Calculated properties

CH3SiNO (space group Pnma) by HSE06+D3 => longest distance from N to its first shell of neighbours 1.191 Å
Al5GaN5As (space group P1), -1.2% biaxial strain in the (001) plane by HSE06 => longest distance from N to its first shell of neighbours 2.022 Å, strain normal to the (001) plane 0.962 %